According to r2SCAN+rVV10 with HSE06 band edges, a Nb substitutional on Mo (NbMo) in 2H-moly disulfide (Δμ at the growth limit of lowest defect ΔH_f) (remark: The perfect crystal gains by a distortion that a defect or a carrier set off in another calculation, so it is probably unstable at 0 K, and these numbers are for the undistorted form) has a formation energy with the Fermi level at midgap of -0.32 eV.

At the r2SCAN+rVV10 with HSE06 band edges level, Se on Te's site in Ge3TeSe2 (P3m1) (in the growth that favours it most) (remark: Its formation energy is below zero at every Fermi level, so either the crystal takes up this defect in bulk, or a competing phase that would limit it isn't listed) shows a formation energy with the Fermi level at midgap of -0.12 eV.

At the r2SCAN+rVV10 with HSE06 band edges level, S vacancy in I-Cu2WS4 (I-42m) (in the growth that favours it most) shows a formation energy with the Fermi level at midgap of 3.01 eV.

According to r2SCAN+rVV10 with HSE06 band edges, H in an interstitial position (H_i) in CuTiPSe5 (P-1, no. 2) (Δμ at the growth limit of lowest defect ΔH_f) has a formation energy with the Fermi level at midgap of 0.92 eV.

According to r2SCAN+rVV10 with HSE06 band edges, an Al antisite on the Sn site (AlSn) in copper aluminum tin selenide CuAlSnSe4 (I-4, no. 82) (Δμ at the growth limit of lowest defect ΔH_f) has a formation energy with the Fermi level at midgap of 0.00 eV.

According to r2SCAN with HSE06 band edges, interstitial Te in BaTe4O9 (C2/c) (in the growth that favours it most) (remark: further charges may be stable) has a formation energy with the Fermi level at midgap of 2.60 eV.

According to r2SCAN with HSE06 band edges, the Pt vacancy (VPt) in platinum tin selenide PtSnSe (Pca21, no. 29) (Δμ at the growth limit of lowest defect ΔH_f) (remark: further charges may be stable) has a formation energy with the Fermi level at midgap of 2.10 eV.

According to r2SCAN+rVV10 with HSE06 band edges, a Pd antisite on the Ta site (PdTa) in tantalum palladium sulfide Ta2PdS6 (C2/m, no. 12) (Δμ at the growth limit of lowest defect ΔH_f) has a formation energy with the Fermi level at midgap of 1.85 eV.

At the r2SCAN with HSE06 band edges level, a F substitutional on Se (FSe) in Y2Hf2O5Se2 (I4/mmm, no. 139) (Δμ at the growth limit of lowest defect ΔH_f) shows a formation energy with the Fermi level at midgap of 0.48 eV.

At the r2SCAN with HSE06 band edges level, a Ge substitutional on B (GeB) in cubic boron nitride (Δμ at the growth limit of lowest defect ΔH_f) (remark: further charges may be stable) shows a formation energy with the Fermi level at midgap of 4.94 eV.

At the r2SCAN with HSE06 band edges level, a Cl substitutional on O (ClO) in magnesium metaphosphate (C2/c, no. 15) (Wyckoff position 8f (0.03, 0.38, 0.4), at the chemical potential limit most favorable to the defect) shows a formation energy with the Fermi level at midgap of 1.94 eV.

At the r2SCAN+rVV10 with HSE06 band edges level, a Mg substitutional on Tb (MgTb) in rubidium terbium scandium telluride Rb2TbScTe4 (P2/m, no. 10) (Δμ at the growth limit of lowest defect ΔH_f) (remark: further charges may be stable) shows a formation energy with the Fermi level at midgap of 0.12 eV.

According to r2SCAN with HSE06 band edges, interstitial Cu in 4H-SiC (P63mc) (in the growth that favours it most) has a formation energy with the Fermi level at midgap of 4.80 eV.

According to r2SCAN+rVV10 with HSE06 band edges, an Al substitutional on Mg (AlMg) in magnesium zinc telluride MgZn2Te3 (Cc, no. 9) (Δμ at the growth limit of lowest defect ΔH_f) has a formation energy with the Fermi level at midgap of 0.18 eV.

According to r2SCAN with HSE06 band edges, H in an interstitial position (H_i) in calcium bismuth oxide CaBi2O4 (C2/c, no. 15) (Δμ at the growth limit of lowest defect ΔH_f) has a formation energy with the Fermi level at midgap of 0.01 eV.

At the r2SCAN with HSE06 band edges level, a Br substitutional on Se (BrSe) in Ba2B4Se13 (P21/c, no. 14) (4e site at (0.46, 0.23, 0.94), most favorable growth conditions for the defect) shows a formation energy with the Fermi level at midgap of 1.12 eV.

According to r2SCAN+rVV10 with HSE06 band edges, a Eu substitutional on Na (EuNa) in potassium sodium gallium antimonide K6Na3GaSb4 (P63/mmc, no. 194) (Δμ at the growth limit of lowest defect ΔH_f) has a formation energy with the Fermi level at midgap of 0.33 eV.

According to r2SCAN with HSE06 band edges, a Cl antisite on the O site (ClO) in heidornite (Na2Ca3B5O8(SO4)2(OH)2Cl) (Wyckoff position 8f (0.22, 0.03, 0.39), at the chemical potential limit most favorable to the defect) has a formation energy with the Fermi level at midgap of 3.48 eV.

At the r2SCAN with HSE06 band edges level, Pd vacancy in PdSeO4 (C2/c) (in equilibrium with the phases into which the crystal would decompose) (remark: further charges may be stable) shows a formation energy with the Fermi level at midgap of 1.17 eV.

According to r2SCAN with HSE06 band edges, Al on Sc's site in rock-salt ScN (Fm-3m) (in the growth that favours it most) has a formation energy with the Fermi level at midgap of 1.28 eV.

At the r2SCAN with HSE06 band edges level, H in an interstitial position (H_i) in dysprosium orthoniobate (I41/a, no. 88) (Δμ at the growth limit of lowest defect ΔH_f) shows a formation energy with the Fermi level at midgap of 0.94 eV.

At the r2SCAN+rVV10 with HSE06 band edges level, F on S's site in chalcostibite CuSbS2 (Pnma) (site 4c at 0.38 0.25 0.6, in the growth that favours it most) (remark: further charges may be stable) shows a formation energy with the Fermi level at midgap of 1.19 eV.

According to r2SCAN+rVV10 with HSE06 band edges, a F substitutional on S (FS) in P2TeS6 (R3, no. 146) (9b position, fractional coordinates 0, 0.68, 0.14, optimal growth conditions for forming the defect) has a formation energy with the Fermi level at midgap of 0.94 eV.

At the r2SCAN+rVV10 with HSE06 band edges level, the Cs vacancy (VCs) in cesium copper sulfide CsCuS4 (P212121, no. 19) (Δμ at the growth limit of lowest defect ΔH_f) (remark: further charges may be stable) shows a formation energy with the Fermi level at midgap of 0.51 eV.

According to r2SCAN with HSE06 band edges, a P antisite on the Ga site (PGa) in chalcopyrite Ga0.5Al0.5P (Δμ at the growth limit of lowest defect ΔH_f) has a formation energy with the Fermi level at midgap of 1.66 eV.

At the r2SCAN with HSE06 band edges level, Sr on Ba's site in Ba5SrO6 (C2/m) (site 4g at 0 0.34 0, in the growth that favours it most) shows a formation energy with the Fermi level at midgap of -0.05 eV.

At the r2SCAN with HSE06 band edges level, interstitial O in DyMoO4Cl (C2/m) (in the growth that favours it most) shows a formation energy with the Fermi level at midgap of 3.12 eV.

According to r2SCAN+rVV10 with HSE06 band edges, a F substitutional on S (FS) in wurtz-kesterite Ag2CdSnS4 (2a site (0.14, 0.33, 0.26), most favorable growth conditions for the defect) has a formation energy with the Fermi level at midgap of 1.00 eV.

According to r2SCAN with HSE06 band edges, the W vacancy (VW) in scandium tungsten nitride ScWN3 (P21/m, no. 11) (host decomposition products as atomic reservoirs) (remark: further charges may be stable) has a formation energy with the Fermi level at midgap of 3.58 eV.

At the r2SCAN+rVV10 with HSE06 band edges level, a F substitutional on Se (FSe) in diarsenic triselenide (P-1, no. 2) (Wyckoff position 2i (0.32, 0.78, 0.89), at the chemical potential limit that most favours the defect) shows a formation energy with the Fermi level at midgap of 1.01 eV.

At the r2SCAN with HSE06 band edges level, a H interstitial (H_i) in barium gallium tin hydride BaGaSnH (P3m1, no. 156) (host decomposition products as atomic reservoirs) (remark: further charges may be stable) shows a formation energy with the Fermi level at midgap of 0.78 eV.

At the r2SCAN with HSE06 band edges level, the N vacancy (VN) in barium diazide (P21/m, no. 11) (Wyckoff 2e, x = 0.78, y = 0.25, z = 0.58, equilibrated with the competing phases the compound would decompose into) (remark: From another starting structure this defect rearranged the whole cell, so a lower form exists, its energies are upper limits, and its levels may be wrong) shows a formation energy with the Fermi level at midgap of -0.35 eV.